A Cl vacancy (V_Cl) in vacancy-ordered double perovskite ZrCs₂Cl₆ was studied in the study of a defect in DD-RSH-CAM (with r2SCAN+rVV10's lattice and size correction), where its distance of the deepest charge transition level from the closer band edge, calculated with DD-RSH-CAM equals 1.70 eV and its EC − ED of the anion vacancy (DD-RSH-CAM) equals 1.70 eV.